Computed values

NaNiO2 (Pmmn), (010) surface, 11.3 Å film by PBEsol+DMFT → largest persistent d-electron local moment in the paramagnet 1.292 μ_B, max. instantaneous d moment 1.555 μ_B
tetragonal Ba8 Bi5 F1 (I-4, #82) by r2SCAN+rVV10 shifted to the HSE06 gap → ordinary-ray index of refraction at a wavelength of 589 nm 3.59, n (E ∥ c, λ = 589 nm) 3.44